PBEsol+SOC run on trigonal CoNi2 in P-3m1 finished: net magnetization = 1.0 μ_B/atom
r2SCAN meta-GGA run on orthorhombic EuGe2 in Cmmm finished: calculated band gap = 0.0 eV